r2SCAN+D3(BJ)-ATM run on orthorhombic LiSbS2 [#62] finished: cell volume = 349.8 Å³, number of formula units Z = 4